{"formula": "Rb3WCl2F6", "sg": "P-3m1", "xc": "r2SCAN+U", "Vzz(Rb) [×10²¹ V/m²]": 3.34, "Rb quadrupolar asymmetry parameter ηQ": 0.38, "size of the Rb NMR quadrupolar coupling CQ [MHz]": 10.8, "position of the highest-frequency peak in the rubidium NQR spectrum [MHz]": 5.53, "Vzz(W) [×10²¹ V/m²]": -27.6, "W quadrupolar asymmetry parameter ηQ": 0.01}
{"formula": "Sr2H3Br", "sg": "P-3m1, No. 164", "xc": "r2SCAN meta-GGA", "Vzz(Sr) [×10²¹ V/m²]": 4.39, "Sr quadrupolar asymmetry parameter ηQ": 0.00, "size of the Sr NMR quadrupolar coupling CQ [MHz]": 32.4, "position of the highest-frequency peak in the strontium NQR spectrum [MHz]": 5.39, "Vzz(Br) [×10²¹ V/m²]": 2.54, "Br quadrupolar asymmetry parameter ηQ": 0.00}
{"formula": "K2CaCeF8", "sg": "I-4m2", "xc": "r2SCAN meta-GGA", "Vzz(Ca) [×10²¹ V/m²]": -0.161, "Ca quadrupolar asymmetry parameter ηQ": 0.00, "size of the Ca NMR quadrupolar coupling CQ [MHz]": 0.158, "position of the highest-frequency peak in the calcium NQR spectrum [MHz]": 0.034, "Vzz(Ce) [×10²¹ V/m²]": -1.00, "Ce quadrupolar asymmetry parameter ηQ": 0.00}
{"formula": "SbSF", "sg": "Pnma", "xc": "r2SCAN+rVV10", "Vzz(Sb) [×10²¹ V/m²]": -28.0, "Sb quadrupolar asymmetry parameter ηQ": 0.04, "size of the Sb NMR quadrupolar coupling CQ [MHz]": 368, "position of the highest-frequency peak in the antimony NQR spectrum [MHz]": 110, "Vzz(S) [×10²¹ V/m²]": 6.06, "S quadrupolar asymmetry parameter ηQ": 0.54}